{"formula": "Ba3V2O8", "sg": "R-3m", "case": "-0.75% uniaxial strain along [1-100]", "xc": "r2SCAN", "⟨ε⊥⟩ [%]": 0.226}
{"formula": "FeSr2O2F2", "sg": "I4/mmm, tetragonal", "case": "-1.2% axial strain in the [110] direction", "xc": "r2SCAN", "⟨ε⊥⟩ [%]": 0.281}
{"formula": "ordered Hf0.75Zr0.25S2", "sg": "R-3m, rhombohedral", "case": "+1.2% axial strain in the [1-100] direction", "xc": "HSE06+D3", "⟨ε⊥⟩ [%]": -0.233}
{"formula": "D023 InPd3", "case": "+1% axial strain in the [001] direction", "xc": "r2SCAN", "⟨ε⊥⟩ [%]": -0.431}